- hexagonal boron nitride, Be–Be complex (Be_B–Be_B): HSE06 total spin moment for q = +1 3 μ_B, total spin moment for q = 0 2 μ_B, total spin moment for q = -1 1 μ_B, total spin moment for q = -2 0 μ_B
- monoclinic gallium(III) sulfide, Fe interstitial: r2SCAN lattice volume expansion due to a single iron interstitial 12.5 Å³, change in total magnetization of the cell upon insertion of one Fe atom 2.14 μ_B
- Ni₂Ga₂Pb in P3̄m1: SCAN+rVV10 ΔH_f -0.09 eV atom⁻¹
- Na₃PmTb₂Se₆ in C2/m: r2SCAN+rVV10 VB1–VB2 splitting 0.00 eV
- HoMn₂ in Fd3̄m: r2SCAN average Ho Bader charge 1.27 e, average Mn Bader charge -0.63 e
- RbTl2SmBr6 in R3: r2SCAN+rVV10 shifted to the HSE06 gap long-wavelength index of refraction 1.88, electronic part of the relative permittivity (ε_el) 3.53, index of refraction at 589 nm 1.94, Δn (long-wavelength limit) 0.035, Δn at 589 nm 0.041, Abbe's number 22
- Ga2O3 in Pnma: HSE06 (remark: doubtful: a label or description may not fit the structure that was computed) volumetric mass density 5.077 g/cc; vs measured: Ga2O3 (hexagonal): density 6440 kg/m³, or 6.44 g/cm³
- BaAgAuGeSe4 in C2: r2SCAN+rVV10 highest phonon frequency ω_max 292 cm⁻¹, frequency of the uppermost LO branch as q → 0 292 cm⁻¹, average phonon wavenumber 123 cm⁻¹, θ_D (from mean phonon frequency) 236 K, largest gap in the phonon spectrum 40 cm⁻¹, phonon zero-point energy E_ZP 22.9 meV atom⁻¹
- In3TiSn2O6 in C2/c: r2SCAN volumetric mass density 6.620 g/cc, mean distance to the closest neighbouring atom 2.114 Å, length of lattice vector a 13.28 Å, unit-cell edge length b 9.760 Å, length of lattice vector c 5.671 Å, cell angle beta (conventional cell) 97.84 degrees
- C₁₁H₁₁NO₅Zn in P1̄: r2SCAN+rVV10 B_0 17 GPa
- La₄Zn₂InAl in R3̄m: r2SCAN width of the hyperbolic region 0.00 eV, average interband contribution to Im(ε) in the 800–2500 nm range 39
- TlV5S8 in Cm: r2SCAN E_hull 0.0 meV atom⁻¹, atomisation energy per atom 4.67 eV atom⁻¹, volumetric mass density 4.63 g/cc, ΔE_f with SOC -1.153 eV atom⁻¹; vs measured: TlV5S8 (C2): density 4.9 g/cm³ (measured density)
- Ba2GeO2Te2 in P21/m: r2SCAN+rVV10 V_zz at the Ge nucleus 3.11 ×10²¹ V/m², η_Q(Ge) 0.39, Ge NQCC (absolute value) 14.7 MHz, highest Ge NQR frequency 2.43 MHz, V_zz at the O nucleus 7.36 ×10²¹ V/m², η_Q(O) 0.08
- sarcopside Fe3(PO4)2 in P21/c: r2SCAN+U and HSE06 position of the strongest infrared absorption band 1045 cm⁻¹, integrated IR intensity (strongest peak) 1796 km/mol, sum of infrared (IR) band intensities 8313 km/mol, ω_LO,max 1148 cm⁻¹
- TbCuB5O10 in Ibam: r2SCAN square root of the per-axis mean-square displacement (MSD) of Tb at 298 K 0.068 Å, square root of the per-axis mean-square displacement (MSD) of Cu at 298 K 0.079 Å, square root of the per-axis mean-square displacement (MSD) of B at 298 K 0.073 Å, square root of the per-axis mean-square displacement (MSD) of O at 298 K 0.089 Å
- silver gallium selenide in P4̄m2, for T = 300 K: r2SCAN+rVV10 κ_L along a in a single 100 nm grain 1.2 W/m·K, b-axis lattice thermal conductivity of a single 100 nm grain 1.2 W/m·K, intragranular κ_lat along the c axis (grain size 100 nm) 0.62 W/m·K
- Li₂Zn₂W₂O₉ in P3̄c1: HSE06 theoretical direct band gap 4.30 eV
- Ti₂MnPt₂CuAl₂ in P4̄m2, Ge replacing Al, 1/8 substitution: r2SCAN+SOC D(E) averaged from about 0.4 eV below to about 0.4 eV above E_F 0.436 states/eV per atom
- Sn₃TeSeS in P2₁/m: HSE06 + spin-orbit coupling undoped Seebeck coefficient along the best-conducting direction at room temperature 206 uV/K, undoped Seebeck coefficient along the best-conducting direction at 600 K 27 uV/K, intrinsic thermopower along the second most conductive direction at room temperature -195 uV/K, intrinsic thermopower along the second most conductive direction at 600 K -210 uV/K, intrinsic thermopower along the second most conductive direction at 900 K -197 uV/K
- wurtz-stannite Li₂CdGeS₄: r2SCAN 11 component of the elastic stiffness tensor in Voigt notation 82.6 GPa, 12 component of the elastic stiffness tensor in Voigt notation 31.6 GPa, 13 component of the elastic stiffness tensor in Voigt notation 27.0 GPa, 22 component of the elastic stiffness tensor in Voigt notation 58.4 GPa, 23 component of the elastic stiffness tensor in Voigt notation 25.1 GPa, 33 component of the elastic stiffness tensor in Voigt notation 77.5 GPa
- filled Ti2Ni-type Zr₄Cu₂O: r2SCAN J_s 0.12 T, DOS spin polarization at E_F -14 %
- Tl₂ZrS₃ in P2₁/m: r2SCAN + spin-orbit coupling (remark: The undoped crystal's own electrons and holes change the coefficient by 10 μV/K or more up to 10¹⁸ per cm³ at 900 K, and the second set's often at heavier doping and lower temperature too. Those values hang on the gap, and on giving electrons and holes the same relaxation time. r2SCAN usually makes a gap too narrow. HSE06 gives these bands a gap of 1.31 eV) intrinsic conductivity normalised by the scattering time τ along the axis of highest σ at 600 K 0.00075 ×10¹⁸ per Ω m s, intrinsic conductivity normalised by the scattering time τ along the axis of highest σ at 900 K 0.032 ×10¹⁸ per Ω m s, undoped electrical conductivity normalised by relaxation time τ (second principal axis, 600 K) 0.00044 ×10¹⁸ per Ω m s, undoped electrical conductivity normalised by relaxation time τ (second principal axis, 900 K) 0.022 ×10¹⁸ per Ω m s, smallest principal value of intrinsic σ/τ at 600 K 0.00014 ×10¹⁸ per Ω m s, smallest principal value of intrinsic σ/τ at 900 K 0.0070 ×10¹⁸ per Ω m s
- SrSeO3 in P21/c, Cl on O's site, site 4e at 0.35 -0.06 0.77: r2SCAN+rVV10 with HSE06 band edges E(0/+) - E_VBM 2.47 eV, E_CBM - E(0/+) 3.41 eV, E(-/0) - E_VBM 3.09 eV, E_CBM - E(-/0) 2.80 eV
- YAg₈Ga₄ in I4/mmm: r2SCAN density of states at the Fermi level 0.31 per eV per atom